1. Cd2TeSe (space group P-4m2, No. 115): revPBE+D3(BJ) conventional cell volume 124.7 Å³, number of atoms in the cell 4
2. KRbZrCl4Br2 (space group I-4, No. 82): DFT-r2SCAN conventional cell volume 556.1 Å³, number of atoms in the cell 18, volume per atom 30.89 Å³
3. VMoN2 (space group P-3m1, No. 164): DFT-PBE conventional cell volume (Z = 1) 37.48 Å³
4. La4SnSe3 (space group I4/mmm, No. 139): r2SCAN+rVV10 conventional cell volume 480.6 Å³, number of formula units Z 2
5. BiTeBr (space group P21/m): r2SCAN+D3(BJ) conventional cell volume 216.5 Å³, number of formula units Z 2
6. Sn8SSe3Te4 (space group R-3m, No. 166): rev-vdW-DF2 conventional cell volume (hexagonal axes) 1461 Å³, number of formula units Z 3, volume per atom 30.45 Å³
7. Pd4AuSn (space group C2/m, No. 12): r2SCAN+D3(BJ)-ATM conventional cell volume (Z = 2) 191.2 Å³
8. Ru4ZnP2 (space group I4/mmm, No. 139): DFT-r2SCAN conventional cell volume 178.9 Å³, number of atoms in the cell 14
9. Ba4Ga3Si5 (space group P3m1, No. 156): PET-OMat-S (machine-learned potential) conventional cell volume 320.8 Å³, number of atoms in the cell 12
10. LiTaOsSi (space group F-43m, No. 216): DFT (LDA) conventional cell volume 213.8 Å³, number of atoms in the cell 16, volume per atom 13.36 Å³
11. In4TeSeS2 (space group P3m1, No. 156): SevenNet-0+D3(BJ) (machine-learned potential) conventional cell volume 229.7 Å³, number of atoms in the cell 8
12. TiRhPt2 (space group P4/mmm, No. 123): DFT-r2SCAN conventional cell volume 58.48 Å³, number of atoms in the cell 4
13. Hf6GaSn (space group P-6m2, No. 187): PET-OMat-S (machine-learned potential) conventional cell volume (Z = 1) 168.4 Å³
14. Sr2InTaO6 (space group Fm-3m, No. 225): PET-OMAD-S (machine-learned potential) conventional cell volume 543.0 Å³, number of atoms in the cell 40
15. RbLiMn2As2 (space group P4/nmm, No. 129): r2SCAN+rVV10 conventional cell volume 262.6 Å³, number of formula units Z 2
16. AlP (space group P42/mnm): DFT-PBEsol conventional cell volume 171.5 Å³, number of atoms in the cell 8, volume per atom 21.44 Å³
17. Au3HfTe4 (space group C2/m, No. 12): DFT-r2SCAN conventional cell volume (Z = 2) 482.7 Å³
18. AuInSSe (space group R3m, No. 160): DFT-PBE conventional cell volume (hexagonal axes, Z = 3) 257.1 Å³
19. KInSe2 (space group I-42d, No. 122): DFT-r2SCAN conventional cell volume 523.8 Å³, number of atoms in the cell 16
20. Co2Ni5Pd2 (space group C2/m, No. 12): DFT-r2SCAN conventional cell volume (18 atoms) 209.9 Å³, volume per atom 11.66 Å³
21. CdHgPCl (space group Pmm2): MACE-MPA-0 (machine-learned potential) conventional cell volume (Z = 1) 117.6 Å³
22. KScCl2F2 (space group P4/mmm, No. 123): DFT-r2SCAN conventional cell volume 135.1 Å³, number of formula units Z 1, volume per atom 22.51 Å³
23. Ba2As (space group I4/mmm, No. 139): DFT-HSE06 conventional cell volume 461.3 Å³, number of formula units Z 4, volume per atom 38.44 Å³
24. MgCdHg3Te5 (space group Imm2, No. 44): DFT-r2SCAN conventional cell volume 702.1 Å³, number of formula units Z 2
25. KGe3AsP2 (space group Pmc21, No. 26): r2SCAN+rVV10 conventional cell volume (Z = 2) 357.1 Å³
26. Zr5Ni2Pt (space group I4/mcm, No. 140): DFT-r2SCAN conventional cell volume 600.0 Å³, number of atoms in the cell 32, volume per atom 18.75 Å³
27. CaMnSe2 (space group P-4m2): DFT-r2SCAN conventional cell volume (Z = 1) 118.8 Å³, volume per atom 29.70 Å³
28. nickel trialuminide (space group P-1, No. 2): DFT-HSE06 conventional cell volume 56.10 Å³, number of atoms in the cell 4
29. rutile SnO2 (space group P42/mnm): DFT-PBEsol conventional cell volume (Z = 2) 73.28 Å³
30. Y8C3N (space group R-3m, No. 166): PET-MAD-S 1.6 (machine-learned potential) conventional cell volume (hexagonal axes) 820.4 Å³, number of atoms in the cell 36, volume per atom 22.79 Å³
31. CaCuSi (space group P63/mmc, No. 194): DFT-r2SCAN conventional cell volume 120.5 Å³, number of atoms in the cell 6
32. In2Al2As3Sb (space group Cm, No. 8): DFT-r2SCAN conventional cell volume 431.3 Å³, number of atoms in the cell 16, volume per atom 26.96 Å³